[LDA] alpha-BiB₃O₆ (space group C2) (remark: doubtful: it relaxed to a cell whose proportions differ from the given one's by over 8%): E_f = -2.44 eV atom⁻¹
[PBEsol] Ni₂Cu₃Al₃ (space group P6̄2m): E_f = -0.36 eV atom⁻¹
[PET-OMAD-S (machine-learned potential)] TiTaNb₂ (space group Fm3̄m): E_f = 0.02 eV atom⁻¹
[r2SCAN+rVV10] NaCl-type SiTe: E_f = 0.25 eV atom⁻¹
[MACE-MPA-0 (machine-learned potential)] Ni6GaAl5 (space group Cmmm): E_f = -0.61 eV atom⁻¹
[vdW-DF-C09] ZnSnPSb (space group Cc) (remark: doubtful: it includes the strain energy of another functional's geometry): E_f = -0.01 eV atom⁻¹
[PBEsol+D3(BJ)] ordered Sb₂S₀.₅Se₀.₅Te₂ (space group Cm): E_f = -0.20 eV atom⁻¹
[r2SCAN] Mg₈RhCu₂ (space group C2/m): E_f = -0.12 eV atom⁻¹
[LDA] Mg4Zn2Te3S3 (space group P1) (remark: doubtful: it includes the strain energy of another functional's geometry): E_f = -0.96 eV atom⁻¹
[r2SCAN+rVV10] monoclinic LiVO3 (space group C2/c): E_f = -2.56 eV atom⁻¹
[PET-OMAD-S+D3(BJ) (machine-learned potential)] Hg₇S₆Se (space group R3m): E_f = -0.22 eV atom⁻¹
[PBEsol] Mn₄NiIn₅ (space group P4/mmm): E_f = 0.16 eV atom⁻¹
[r2SCAN] YFeCo₂ (space group R3̄m): E_f = -0.12 eV atom⁻¹
[r2SCAN] Na₂WTe₄O₁₂ (space group C2/c): E_f = -1.54 eV atom⁻¹
[r2SCAN] YNi3Zn2 (space group P6/mmm): E_f = -0.38 eV atom⁻¹
[HSE06] Pd3Al (space group P4/mbm) (remark: doubtful: it includes the strain energy of another functional's geometry): E_f = -0.80 eV atom⁻¹
[LDA] ordered Sn₀.₃₇₅Si₀.₆₂₅ (space group R3m): E_f = 0.15 eV atom⁻¹
[r2SCAN] MgTa₂N₄ (space group Cmcm): E_f = -1.21 eV atom⁻¹
[PET-OMat-S (machine-learned potential)] YAg₄Ga (space group Cmmm): E_f = -0.21 eV atom⁻¹
[r2SCAN+U] Na₂Cu₂TeO₆ (space group C2/m): E_f = -1.37 eV atom⁻¹
[PBEsol] Rb₂TaBr₆ (space group Fm3̄m): E_f = -1.44 eV atom⁻¹
[SevenNet-l3i5+D3(BJ) (machine-learned potential)] K₂NaTiOF₅ (space group I4mm): E_f = -3.14 eV atom⁻¹
[r2SCAN+rVV10] Y₂Cu₂MgS₅ (space group P2₁/c): E_f = -1.62 eV atom⁻¹
[r2SCAN] Rb₂AgRhCl₆ (space group Fm3̄m): E_f = -1.40 eV atom⁻¹